{"compound": "BaHfWN4", "space_group": "P21/m", "method": "DFT-r2SCAN", "formation energy relative to the convex hull [meV atom⁻¹]": 72, "cohesive energy [eV atom⁻¹]": 6.22, "volumetric mass density [g/cm³]": 7.81, "formation enthalpy with spin-orbit coupling [eV atom⁻¹]": -1.137}
{"compound": "Li3 Ni4 O8 Sb1", "space_group": "C2/m", "method": "r²SCAN+U", "formation energy relative to the convex hull [meV atom⁻¹]": 38, "volumetric mass density [g/cm³]": 5.60, "formation enthalpy with spin-orbit coupling [eV atom⁻¹]": -1.645}
{"compound": "Au1 Cl5 Fr2", "space_group": "I4mm", "method": "r²SCAN+rVV10", "formation energy relative to the convex hull [meV atom⁻¹]": 23, "volumetric mass density [g/cm³]": 5.03, "formation enthalpy with spin-orbit coupling [eV atom⁻¹]": -1.439}
{"compound": "Cs2 S3 Sn1", "space_group": "C2/m", "method": "r²SCAN+rVV10", "formation energy relative to the convex hull [meV atom⁻¹]": 0.0, "cohesive energy [eV atom⁻¹]": 3.54, "volumetric mass density [g/cm³]": 3.73, "formation enthalpy with spin-orbit coupling [eV atom⁻¹]": -1.159}